DFT results

## K2NiPt3O6 (R-3m)
r²SCAN+U results
energy above hull: 54 meV/atom
states at Fermi level: 0.18 per eV per atom
unenhanced Sommerfeld coefficient: 4.9 mJ/(mol K²)
density: 6.88 g/cm³
formation energy with spin-orbit coupling: -1.089 eV/atom

## Fe4Pd3Pt (Pmma)
DFT (r2SCAN) results
energy above hull: 28 meV/atom
cohesive energy: 4.74 eV/atom
states at Fermi level: 0.68 per eV per atom
unenhanced Sommerfeld coefficient: 12.72 mJ/(mol K²)
density: 11.13 g/cm³
formation energy with spin-orbit coupling: -0.157 eV/atom

## Mn<sub>2</sub>Pd<sub>3</sub>Au<sub>4</sub> (C2/m, monoclinic)
DFT (r2SCAN) results
energy above hull: 34 meV/atom
cohesive energy: 3.93 eV/atom
states at Fermi level: 0.28 per eV per atom
unenhanced Sommerfeld coefficient: 6.03 mJ/(mol K²)
density: 14 g/cm³
formation energy with spin-orbit coupling: -0.327 eV/atom

## Ca3Ni4Ga7 (C2/m)
DFT (r2SCAN) results
energy above hull: 87 meV/atom
cohesive energy: 3.64 eV/atom
states at Fermi level: 0.43 per eV per atom
unenhanced Sommerfeld coefficient: 14.1 mJ/(mol K²)
density: 5.97 g/cm³

## Sc<sub>3</sub>Pt<sub>2</sub>Si<sub>3</sub> (Cmcm, orthorhombic)
DFT (r2SCAN) results
energy above hull: 13 meV/atom
cohesive energy: 5.85 eV/atom
states at Fermi level: 0.30 per eV per atom
unenhanced Sommerfeld coefficient: 5.76 mJ/(mol K²)
density: 7.40 g/cm³
formation energy with spin-orbit coupling: -1.159 eV/atom

## La5Pt6In11 (Cmmm)
DFT (r2SCAN) results
energy above hull: 9 meV/atom
cohesive energy: 4.53 eV/atom
states at Fermi level: 0.25 per eV per atom
unenhanced Sommerfeld coefficient: 12.8 mJ/(mol K²)
density: 10.03 g/cm³
formation energy with spin-orbit coupling: -0.874 eV/atom

## CrTi<sub>4</sub>N<sub>5</sub> (I4/mmm, tetragonal)
DFT (r2SCAN) results
energy above hull: 16 meV/atom
cohesive energy: 6.33 eV/atom
states at Fermi level: 0.35 per eV per atom
unenhanced Sommerfeld coefficient: 8.2 mJ/(mol K²)
density: 5.55 g/cm³

## Mg<sub>2</sub>Ag<sub>8</sub>In (Imm2, orthorhombic)
DFT (r2SCAN) results
energy above hull: 43 meV/atom
cohesive energy: 2.69 eV/atom
states at Fermi level: 0.28 per eV per atom
unenhanced Sommerfeld coefficient: 7.2 mJ/(mol K²)
density: 8.40 g/cm³

## ZrFeGe2 (P4/nmm)
DFT (r2SCAN) results
energy above hull: 0.0 meV/atom
cohesive energy: 5.02 eV/atom
states at Fermi level: 0.39 per eV per atom
unenhanced Sommerfeld coefficient: 3.68 mJ/(mol K²)
density: 7.29 g/cm³

## Ag2NiNpO6 (R-3)
r²SCAN+U results
energy above hull: 98 meV/atom
states at Fermi level: 0.45 per eV per atom
unenhanced Sommerfeld coefficient: 10.5 mJ/(mol K²)
density: 8.32 g/cm³
formation energy with spin-orbit coupling: -1.533 eV/atom

## SrZrBi3 (Pbcm)
r²SCAN+rVV10 results
energy above hull: 48 meV/atom
cohesive energy: 3.71 eV/atom
states at Fermi level: 0.58 per eV per atom
unenhanced Sommerfeld coefficient: 6.80 mJ/(mol K²)
density: 8.49 g/cm³
formation energy with spin-orbit coupling: -0.597 eV/atom

## La3AuSi3 (Imm2)
DFT (r2SCAN) results
energy above hull: 28 meV/atom
cohesive energy: 5.01 eV/atom
states at Fermi level: 0.47 per eV per atom
unenhanced Sommerfeld coefficient: 7.77 mJ/(mol K²)
density: 6.62 g/cm³
formation energy with spin-orbit coupling: -0.851 eV/atom

## Y2RhIrIn4 (Amm2)
DFT (r2SCAN) results
energy above hull: 2 meV/atom
cohesive energy: 4.50 eV/atom
states at Fermi level: 0.55 per eV per atom
unenhanced Sommerfeld coefficient: 10.40 mJ/(mol K²)
density: 8.90 g/cm³
formation energy with spin-orbit coupling: -0.698 eV/atom

## Ir<sub>2</sub>B (P6<sub>3</sub>/mmc, hexagonal)
DFT (r2SCAN) results
energy above hull: 47 meV/atom
cohesive energy: 6.97 eV/atom
states at Fermi level: 0.60 per eV per atom
unenhanced Sommerfeld coefficient: 4.26 mJ/(mol K²)
density: 18.48 g/cm³
formation energy with spin-orbit coupling: -0.143 eV/atom

## MoIr<sub>2</sub>Pt (Ama2, orthorhombic)
DFT (r2SCAN) results
energy above hull: 76 meV/atom
cohesive energy: 6.66 eV/atom
states at Fermi level: 0.71 per eV per atom
unenhanced Sommerfeld coefficient: 6.68 mJ/(mol K²)
density: 19.14 g/cm³
formation energy with spin-orbit coupling: -0.265 eV/atom

## AuGe5Se4 (I4/mmm)
DFT (r2SCAN) results
energy above hull: 125 meV/atom
cohesive energy: 3.36 eV/atom
states at Fermi level: 0.20 per eV per atom
unenhanced Sommerfeld coefficient: 4.8 mJ/(mol K²)
density: 6.83 g/cm³
formation energy with spin-orbit coupling: -0.065 eV/atom

## La<sub>2</sub>Co<sub>3</sub>IrSi<sub>4</sub> (P-4m2, tetragonal)
DFT (r2SCAN) results
energy above hull: 1 meV/atom
cohesive energy: 5.55 eV/atom
states at Fermi level: 0.44 per eV per atom
unenhanced Sommerfeld coefficient: 10.3 mJ/(mol K²)
density: 7.62 g/cm³
formation energy with spin-orbit coupling: -0.769 eV/atom

## Cr<sub>2</sub>FePd<sub>9</sub> (P4/mmm, tetragonal)
DFT (r2SCAN) results
energy above hull: 6 meV/atom
cohesive energy: 4.20 eV/atom
states at Fermi level: 1.01 per eV per atom
unenhanced Sommerfeld coefficient: 28.7 mJ/(mol K²)
density: 10.56 g/cm³

## ThV2Si2C (P4/mmm)
DFT (r2SCAN) results
energy above hull: 0.0 meV/atom
cohesive energy: 6.08 eV/atom
states at Fermi level: 0.55 per eV per atom
unenhanced Sommerfeld coefficient: 7.68 mJ/(mol K²)
density: 7.35 g/cm³
formation energy with spin-orbit coupling: -0.708 eV/atom

## Ba<sub>6</sub>PS<sub>2</sub>I<sub>3</sub> (C2/m, monoclinic)
r²SCAN+rVV10 results
energy above hull: 0.0 meV/atom
cohesive energy: 4.23 eV/atom
states at Fermi level: 0.42 per eV per atom
unenhanced Sommerfeld coefficient: 11.8 mJ/(mol K²)
density: 4.80 g/cm³
formation energy with spin-orbit coupling: -1.942 eV/atom

## GdPtSi (I41md)
DFT (r2SCAN) results
energy above hull: 0.0 meV/atom
cohesive energy: 6.02 eV/atom
states at Fermi level: 0.52 per eV per atom
unenhanced Sommerfeld coefficient: 3.69 mJ/(mol K²)
density: 10.32 g/cm³
formation energy with spin-orbit coupling: -1.225 eV/atom

## Ca2AlGe (Amm2)
DFT (r2SCAN) results
energy above hull: 32 meV/atom
cohesive energy: 3.48 eV/atom
states at Fermi level: 0.28 per eV per atom
unenhanced Sommerfeld coefficient: 2.64 mJ/(mol K²)
density: 2.83 g/cm³

## Ni<sub>2</sub>RhCu<sub>2</sub> (C2/m, monoclinic)
DFT (r2SCAN) results
energy above hull: 62 meV/atom
cohesive energy: 4.45 eV/atom
states at Fermi level: 0.96 per eV per atom
unenhanced Sommerfeld coefficient: 11.35 mJ/(mol K²)
density: 9.91 g/cm³

## Sc4Ir2Pt (R-3m)
DFT (r2SCAN) results
energy above hull: 8 meV/atom
cohesive energy: 6.23 eV/atom
states at Fermi level: 0.50 per eV per atom
unenhanced Sommerfeld coefficient: 8.26 mJ/(mol K²)
density: 9.58 g/cm³
formation energy with spin-orbit coupling: -1.065 eV/atom